DFT results

Pb₈ZnB₆O₁₈ in R3̄, at 300 K by r²SCAN => percentage ratio of third-order to harmonic forces under classical thermal sampling 15
cubic spinel Zn₂GeO₄ in Fd3̄m by GGA-PBEsol => ΔEf -1.59 eV per atom
YCeCl₅ in P2₁/m by r²SCAN+U => ΔEf -2.56 eV per atom
PuKGeO₅ in C2/c by r²SCAN => ΔEf -2.42 eV per atom
ordered In₀.₅Al₀.₅P in P4̄m2, +3% biaxial strain in the (001) plane by GGA-PBEsol => softest optical mode frequency at q = 0 (negative if unstable) 100.8 cm-1, lattice thermal conductivity at 300 K, averaged over x, y and z 32.12 W/(m K), basal-plane (⊥ c) lattice thermal conductivity at T = 300 K 36.70 W/(m K), phonon thermal conductivity along the c-axis at 300 K 22.96 W/(m K), average lattice thermal conductivity of the isotopically pure crystal at 300 K 32.20 W/(m K)
KCuS in Pnma by r²SCAN => ΔEf -0.88 eV per atom
alpha-As₂Se₃, point defect Sn_As, site 4e at 0.37 0.2 0.76 by r²SCAN+rVV10 with HSE06 band edges => E_ZPL (electron capture, initial charge 0) 1.22 eV, reorganisation energy λ for electron capture by a centre of charge 0 0.39 eV, mean phonon energy of the q → q − 1 electron-capture transition with q = 0 17 meV, S (Huang–Rhys, lower bound) for e⁻ capture at q = 0 23.4, classical electron capture barrier for charge state 0 0.45 eV, PL band maximum ħω_max for radiative capture of a CBM electron in charge state 0 0.83 eV
α-YSF in P4/nmm, Br on S's site by r²SCAN with HSE06 band edges => (+/0) thermodynamic transition level above the valence band edge 2.26 eV, (+/0) thermodynamic transition level below the conduction band edge 0.02 eV